Formula	Space group	System	Theory	Energy relative to the unstrained cell [meV/atom]	Mean in-plane stress, positive in tension [GPa]
HfSiC₂	P4̄m2, tetragonal	(001) in-plane biaxial strain of +2%	DFT (PBE)	7.545	4.624